{"formula": "MgCdZn2S4", "sg": "I-42m", "xc": "r²SCAN", "remark": "signs depend on the cell's orientation", "piezoelectric coefficient d14 [pC/N]": 7.4, "piezoelectric coefficient d36 [pC/N]": 4.7}
{"formula": "CaAl2Te4", "sg": "P4/nbm", "case": "aluminum-on-calcium antisite defect", "xc": "r²SCAN+rVV10 with HSE06 band edges", "zero-phonon line for hole capture in charge state -1 [eV]": 1.00, "Franck–Condon relaxation energy on hole trapping by the -1 charge state [eV]": 0.44, "avg. phonon energy (h⁺ capture at q = -1) [meV]": 10, "S (Huang–Rhys, lower bound) for h⁺ capture at q = -1": 43.1, "classical nonradiative hole-trapping barrier (defect charge -1 before capture) [eV]": 0.18, "emission peak energy for radiative hole capture in charge state -1 [eV]": 0.56}
{"formula": "VRhSn", "sg": "F-43m", "xc": "GGA-PBEsol", "computed E_g [eV]": 0.38}
{"formula": "Mg2Ir5B2P", "sg": "P4/mbm", "xc": "r²SCAN", "Ir 5d contribution to N(E_F) in states per eV per Ir atom": 0.30, "B 2p contribution to N(E_F) in states per eV per B atom": 0.091, "P 3p contribution to N(E_F) in states per eV per P atom": 0.27}
{"formula": "Rh5GeB2", "sg": "Immm", "xc": "r²SCAN", "Re(ε) at 633 nm": -4.5, "dielectric loss factor ε″ at 633 nm wavelength": 28}
{"formula": "Sc2Zr2Co3", "sg": "I213", "xc": "r²SCAN", "density of states at the Fermi level [per eV per atom]": 0.70}
{"formula": "HfRhPb", "sg": "Pnma", "case": "+0.75% uniaxial strain along [100]", "xc": "HSE", "computed E_g [eV]": 0.00}
{"formula": "NaMn2ScO4", "sg": "R-3m", "xc": "r²SCAN+U", "maximum atomic magnetic moment μ_max [μB]": 3.96, "μ_0M_s [T]": 0.00, "lowest energy among non-FM spin configurations, referenced to FM [meV per magnetic atom]": -136}